First-principles data

Compound; Symmetry; Theory; Remark; ΔH_mix relative to SnSi4Ge5 (Imm2) and SnSi4C5 (Imm2) [meV atom⁻¹]
monoclinic SnSi4Ge2C3; Cm, #8; vdW-DF3-opt1; doubtful: it includes the strain energy of another functional's geometry; 278.4